Simulation summary

At the r2SCAN+rVV10 level, Pd(111) on LiYF4(101) (scheelite structure) shows a film–substrate separation of 2.18 Å.
At the r2SCAN+rVV10 shifted to the HSE06 gap level, BaSn$_{2}$Te$_{3}$ in Pmc2$_{1}$, orthorhombic shows a theoretical absorption onset relative to the band gap of 0.37 eV, an energy at which direct absorption first reaches 10 per micrometre of 1.62 eV, an α$_{dir}$(589 nm) of 22 per μm and a photovoltaic efficiency limit of a 0.5 μm film from direct optical transitions of 22.9 %.